First-principles data

[TM] Nb2GeSn (space group R-3m), on the lattice of Pb2GeSn: density of states within about 0.2 eV of the Fermi level = 1.166 states/eV per atom
[r2SCAN] CuAl4 (space group P-6m2): density of states within about 0.2 eV of the Fermi level = 0.390 states/eV per atom
[r²SCAN+SOC] (110)-oriented TiMo3 surface (space group No. 225), 8.8 Å thick film: density of states within about 0.2 eV of the Fermi level = 0.931 states/eV per atom
[HSE06] Au2AgCu (space group Immm): density of states within about 0.2 eV of the Fermi level = 0.198 states/eV per atom, mean Fermi velocity = 14.05 10⁵ m/s
[HSE06] La2InTe (space group Pmmm): density of states within about 0.2 eV of the Fermi level = 0.468 states/eV per atom, mean Fermi velocity = 5.019 10⁵ m/s
[r2SCAN] Ga2AlAsSb2 (space group P3m1), +2.25% uniaxial strain along [0001]: density of states within about 0.2 eV of the Fermi level = 0.019 states/eV per atom, energy relative to the unstrained cell = 4.650 meV/atom, uniaxial stress, positive in tension = 2.442 GPa
[PBEsol] Ag3CuRu2 (space group No. 38), ε_biax = -1.5% in the (001) plane: density of states within about 0.2 eV of the Fermi level = 1.153 states/eV per atom, largest spin moment on one atom = 0.000 μB, energy relative to the unstrained cell = 6.198 meV/atom, mean in-plane stress, positive in tension = -4.358 GPa
[PBEsol] Ti4Pt5Zn (space group P4/mmm), (110) surface, 7.9 Å film: density of states within about 0.2 eV of the Fermi level = 1.149 states/eV per atom